First-principles data

Q: What does r2SCAN+U shifted to the HSE06 gap give for Mn4Ta2O9 (space group P-3c1)?
A: The optical absorption edge at 1 μm⁻¹ (direct transitions only) is 4.20 eV, the calculated absorption onset relative to the band gap is 0.08 eV, the optical absorption edge at 10 μm⁻¹ (direct transitions only) is 4.53 eV, the direct optical absorption coefficient α at λ = 589 nm is 0.00 per μm and the ideal solar cell efficiency η (thickness L = 0.5 μm, direct absorption) is 0.0 %.

Task: estimate the r2SCAN+rVV10 with HSE06 band edges result for Sc on Sb's site in CuScSb2S5 (space group Cmc21) (site 4a at 0 0.35 0.78, in the growth that favours it most).
Answer: formation energy at the VBM for charge state +2 1.33 eV, formation energy at the VBM for charge state 0 0.66 eV, formation energy at the VBM for charge state -1 2.32 eV and formation energy at the VBM for charge state -2 3.77 eV

Q: What does HSEsol give for the (010) surface plane of Be2HgZnS4 (space group Cm, no. 8) (slab thickness = 3.7 Å)?
A: The calculated E_g is 4.0 eV.

Task: estimate the r2SCAN result for PrPd2Si2 (space group I4/mmm, no. 139).
Answer: Pr 5d PDOS at E_F (states/eV/Pr atom) 0.61, Pd 4d PDOS at E_F (states/eV/Pd atom) 0.31 and Si 3p PDOS at E_F (states/eV/Si atom) 0.33

Task: estimate the r2SCAN+rVV10 result for tetragonal LiOH(001) on a monoclinic SrSiO3(11-1) substrate.
Answer: work of separation 0.558 J/m², shortest film–substrate distance 1.69 Å and interface dipole Δ -2.04 eV

Q: What does mBEEF give for HgSc4Sb4S (space group R3m, no. 160)?
A: The mean atomic volume is 35 Å³ per atom.

Task: estimate the PBEsol+DMFT result for NbRu4Al3 (space group Cmmm).
Answer: largest persistent d-electron local moment in the paramagnet 0.056 μB, maximum instantaneous local moment of a d shell 1.664 μB and mass enhancement factor 1.130

Task: estimate the r2SCAN result for Zn2InAs2 (space group P-3m1, no. 164).
Answer: real part of the dielectric constant at a wavelength of 633 nm 11 and ε_2 at 633 nm 22

Q: What does r2SCAN+rVV10 give for FeIr3 (space group P2/m)?
A: The mean atomic volume is 14 Å³ per atom.

Task: estimate the r2SCAN result for Y2SnGe2 (space group P4/mbm, no. 127).
Answer: Bader partial charge averaged over Y sites 1.60 e, Bader partial charge averaged over Sn sites -0.56 e and Bader partial charge averaged over Ge sites -1.33 e

Q: What does r2SCAN give for SrMgPd2Si2 (space group P-3m1)?
A: The mean atoms-in-molecules (AIM) basin volume for Sr is 19.8 Å³, the mean atoms-in-molecules (AIM) basin volume for Mg is 5.4 Å³, the mean atoms-in-molecules (AIM) basin volume for Pd is 24.2 Å³ and the mean atoms-in-molecules (AIM) basin volume for Si is 21.4 Å³.

Q: What does r2SCAN+rVV10 give for hexagonal Sm(0001) on a cubic GaSb(110) substrate (remark: this method failed a lab check: work of separation)?
A: The work of separation is 2.04 J/m².